Calculated properties

[Boltzmann transport at a constant relaxation time (r²SCAN's bands fitted to HSE06's, with spin-orbit coupling)] hexagonal Ba3GaN3 (P6_3/m, No. 176), temperature: 900, bands: hse06, doping: 19: n-type Seebeck coefficient S (10¹⁹ cm⁻³, 900 K, CRTA) = -296 μV/K, electron inertial (conductivity) effective mass at 900 K for n = 10¹⁹ cm⁻³ = 0.36 m_e, Nv*K* for 10¹⁹ electrons/cm³ at T = 900 K = 0.9, power factor S²σ at optimal electron doping at 900 K for a relaxation time of 10 fs = 11.0 μW/(cm K²), maximum n-type power factor along the best axis at 900 K (τ = 10 fs) = 13.3 μW/(cm K²), best-to-worst-axis S²σ ratio at 900 K, at the electron concentration that maximises the best-axis S²σ = 2.0